First-principles data

crystal; symmetry; case; functional; result
NaRhSe2; R-3m; (11-20) surface, 9.4 Å film; r²SCAN; CBM depth below vacuum 4.37 eV
Pd-Pt-Ag-Zn compound PdPtAgZn; P4mm, tetragonal; (100)-oriented surface, PdPt-terminated, with AgZn beneath and, on the other side, AgZn-terminated, with PdPt beneath; r²SCAN; "averaged surface energy E_surf 1.65 J/m2; average of the principal surface stresses (mean of both faces, tension positive) 0.9 N/m"